Simulation summary

Compound	Space group	Method	Spin-spiral energy gain over the lowest collinear state [meV per magnetic atom]	Twist rate of the spin spiral [° per nm]	Spin-spiral period length 2π/q [Å]	Deviation from collinearity of the nearest mutually rotated spins in the spin spiral [degrees]
ZnMn3O4	Pmm2, No. 25	r2SCAN+U	2.8	328	11	73